DFT results

compound & space group & theory & remark & net magnetic moment [μB per formula unit] \\
\hline
orthorhombic Sc$_{4}$Ni$_{2}$Rh$_{2}$SnTe$_{3}$ & Cmm2 & r²SCAN+rVV10 & - & 0.00 \\
PdNiBr6 & R-3 & DFT (r2SCAN) & not the ground state & 2.0 \\